strontium iodide (Pnnm) was studied in r²SCAN+rVV10, where its density equals 4.10 g/cm³, its energy above competing phases equals 31 meV/atom and its cohesive energy equals 3.53 eV/atom. Experimentally, SrI2 (Pbca) has a density of 4.55 g/cm³ and a cohesive energy of 224.2 kcal/mol, or 3.241 eV per atom.
Within r²SCAN, La₂CuTiO₆ (lanthanum copper titanium oxide) (P2₁/c) is found to have a density of 6.54 g/cm³, an energy above competing phases of 27 meV/atom and a cohesive energy of 6.42 eV/atom.
K2PdAs2 (Cmcm) was studied in r²SCAN+rVV10, where its density equals 4.05 g/cm³, its energy above competing phases equals -68 meV/atom and its cohesive energy equals 3.09 eV/atom.
Within r²SCAN, CsNbSeBr4 (C2) is found to have a density of 4.15 g/cm³, an energy above competing phases of 26 meV/atom and a cohesive energy of 3.46 eV/atom.
intermetallic GdCu₂ (Imma) was studied in PBE, where its density equals 8.53 g/cm³, its energy above competing phases equals -39 meV/atom, its cohesive energy equals 3.83 eV/atom and its states at Fermi level equals 0.67 per eV per atom.
RbLu₂F₇ (rubidium lutetium fluoride) (P6₃/m) was studied in r²SCAN, where its density equals 5.73 g/cm³, its energy above competing phases equals 54 meV/atom and its cohesive energy equals 5.65 eV/atom.
molybdenum mononitride (P6₃/mmc) was studied in r²SCAN, where its density equals 9.10 g/cm³, its cohesive energy equals 5.67 eV/atom and its states at Fermi level equals 0.54 per eV per atom. As measured, MoN (hexagonal) has a density of 9.2 g/cm³ (298 K).
Within PBE, SrFeH₈ (strontium iron hydride) (P4₂/nmc) (ISPIN = 1) is found to have a density of 3.04 g/cm³ and a cohesive energy of 2.67 eV/atom.